First-principles data

According to r²SCAN, Sc2MoNi9 (P4/mmm) has a volume-specific absorption cross-section σ_abs/V of a small sphere in H₂O (400–700 nm) of 8.5 μm²/μm³ and a volume-specific absorption cross-section σ_abs/V of a small sphere in H₂O (700–1350 nm) of 2.5 μm²/μm³. According to r²SCAN+U, NiPtRhO₆ (nickel platinum rhodium oxide) (P3̄1c) has an orbital-resolved DOS at EF for Ni 3d (eV⁻¹ per Ni atom) of 0.11, an orbital-resolved DOS at EF for Pt 5d (eV⁻¹ per Pt atom) of 0.42, an orbital-resolved DOS at EF for Rh 4d (eV⁻¹ per Rh atom) of 0.72 and an orbital-resolved DOS at EF for O 2p (eV⁻¹ per O atom) of 0.29. According to r²SCAN, HoOs₃IrP₁₂ (holmium osmium iridium phosphide) (R3̄) has an E_form of -0.73 eV per atom. According to r²SCAN, Ca2Ga3Al (Cm) has a G of 37.9 GPa, a Young's modulus of elasticity of 92.7 GPa, a negative ratio of transverse to axial strain of 0.22, a volumetric mass density of 4.11 g/cc, a hydrostatic bulk modulus of 55.9 GPa and an A^U of 0.28.